* ZnSnO3, sheet, two layers, parallel, O over O: BEEF-vdW interlayer binding energy of the bilayer 0.147 J m-2
* Pd₉PtAu₂ (P4/mmm, #123): r2SCAN C11 226 GPa, C12 161 GPa, C13 165 GPa, C33 222 GPa, C44 69.6 GPa, C66 71.1 GPa
* cubic GeTe (Fm-3m), temperature: 400: PET-MAD, by classical dynamics mean linear thermal expansion coefficient from 300 to 400 K by molecular dynamics with a universal interatomic potential 8.4 10⁻⁶/K
* Ti8FeZn3 (P4/mmm): r2SCAN shear modulus 62.8 GPa, modulus of elasticity 162 GPa, Poisson's ratio 0.29, density 5.65 g cm⁻³, bulk modulus of elasticity 130 GPa, elastic anisotropy (universal index) 1.5
* SrCaLaBiO6 (Pc): r2SCAN C11 193 GPa, C12 93.2 GPa, C13 78.0 GPa, C22 201 GPa, C23 75.5 GPa, C33 185 GPa
* Sr₄OF₆ (P4₂/nmc, #137): r2SCAN dimensionless Fröhlich coupling strength for electrons 3.64, electron polaron stabilization energy 186 meV, electron effective mass including polaronic renormalisation 1.3 m0, mean longitudinal optical phonon energy 48 meV
* MnGa₂ (P4/mmm, #123): r2SCAN magnetic moment per atom 0.70 μB per atom
* MgVI₃Br (C2/m, #12): HSE06+D3(BJ) hole effective mass (harmonic mean over directions) 2.052 m0, VRH shear modulus G 13.70 GPa, E_VRH 34.32 GPa, maximum phonon frequency at Γ (simulation cell) 271.3 1/cm, maximum local spin moment 2.782 μ_B, formation energy referenced to the P2/m phases of MgVI₄ and MgVBr₄ 10.62 meV/atom
* GdB6 (Pm-3m): AM05 formation energy per atom -0.45 eV/atom
* B2 NiMn (Pm-3m): PBEsol+DMFT maximum long-time d-shell magnetic moment in the paramagnetic phase 3.638 μ_B, highest instantaneous on-site magnetic moment of the d electrons 3.771 μ_B
* Fm-3m PrH2(110) on Cm AlGa3N4(010) [wurtzite (11-20)]: r2SCAN+rVV10 (remark: this method failed a lab check: work of separation) ideal work of separation (W_sep) 1.75 J m-2
* Sr₂CuO₂Se (P4/mmm, #123): the RPA on formation and cohesion (on r2SCAN's orbitals) cohesive energy E_coh from ACFDT-RPA 4.34 eV/atom, E_f (RPA) -2.078 eV/atom
* ordered Hf₀.₅Zr₀.₅O₂ (Cmmm, #65), point defect Hᵢ: HSE06 (remark: further charges may be stable) (+/-) defect level above the top of the valence band 4.11 eV, (+/-) defect level below the bottom of the conduction band 1.19 eV
* LiBi3O4Cl2 (Amm2): HSE06 computed direct band gap 3.97 eV, computed band gap including spin-orbit coupling 3.19 eV, computed smallest same-k valence-to-conduction gap with SOC 3.70 eV
* KAc₂US₆ (R3, #146): HSE06 computed energy gap 2.80 eV
* Ag₃Sn (I4/mmm, #139): r2SCAN C11 106 GPa, C12 77.3 GPa, C13 78.8 GPa, C33 104 GPa, C44 33.7 GPa, C66 27.1 GPa
* Li₂V₆O₁₅ (C2/m, #12): HSE06 computed energy gap 0.00 eV
* crystalline Al₃Mo deposited on HfO₂, with 4.5 interfacial O atoms per nm²: r2SCAN with HSE06 band edges (remark: a learned potential made the glass; doubtful) p-type SBH 4.193 eV
* arsenopyrite-type RhSb₂, point defect V_{Sb}, on the 4e position, fractional coordinates 0.35, 0.64, 0.13: r2SCAN with HSE06 band edges (remark: further charges may be stable) unpaired-electron count n_unp at a net charge of 0 1, unpaired-electron count n_unp at a net charge of -1 0.00
* CdGa₂SnO₆ (C2/c, #15): PBEsol bulk modulus 122 GPa
* Bi₄Ir₆O₁₉ (I23, #197): r2SCAN electronic density of states N(EF) with SO coupling 0.29 per eV per atom
* Sc₂Ni₂Zn (Immm, #71), (010) in-plane biaxial strain of -0.75%: PET-OMAD-S (machine-learned potential) average volume per atom 15.2 Å3/atom
* YRhBi₂ (I4/mmm, #139): r2SCAN+rVV10 maximum ρλ over the transport axes 26.8 ×10⁻¹⁶ Ω m², spin polarisation of the current 7 %
* HfZrTaS₆, 2D sheet, -1.2% in-plane biaxial strain: r2SCAN mean density of states in a window of roughly ±0.2 eV centred on EF 0.308 states/eV per atom, strain energy per atom 3.665 meV/atom, average in-plane stress (tensile positive) -1.344 N/m
* CaPd6Bi4 (P-6m2): r2SCAN width of the energy range where the principal components of Re ε differ in sign 0.00 eV, mean ε2 over 800–2500 nm (interband only, no Drude term) 44
* ordered InGa₀.₅Al₀.₅O₃ (P-6m2, #187): HSE06 computed min. direct gap 3.844 eV
* MnTe (I4/m, #87), at the lattice parameters of NiTe: PBEsol+DMFT maximum long-time d-shell magnetic moment in the paramagnetic phase 3.275 μ_B, highest instantaneous on-site magnetic moment of the d electrons 3.476 μ_B
* Ti3Co4Sn (P4/mmm): r2SCAN average Bader volume per Ti atom 9.8 Å^3, average Bader volume per Co atom 15.5 Å^3, average Bader volume per Sn atom 18.2 Å^3
* Yb2Cu2In (P4/mbm): r2SCAN Im ε_inter at ħω = 3 eV 7.5, Im ε_inter at ħω = 5 eV 4.2
* Ca₃Pd₂Ag₂ (Cmmm, #65): r2SCAN average Bader volume per Ca atom 14.7 Å^3, average Bader volume per Pd atom 25.7 Å^3, average Bader volume per Ag atom 33.5 Å^3
* ordered FrK₃Te₁.₅Se₀.₅ (Fmm2, #42), at the lattice parameters of Fr₂Rb₆Te₃Se: r2SCAN (remark: without LO-TO splitting) maximum zone-center phonon frequency (no LO-TO splitting) 119 1/cm
* Nb₅Sn (Cmmm, #65): PET-OMAD-S (machine-learned potential) formation energy per atom -0.11 eV/atom